First-principles data

* La3Sr [Pm-3m]: PET-OMAD-S (machine-learned potential) cell volume V 149.6 Å³, number of formula units Z 1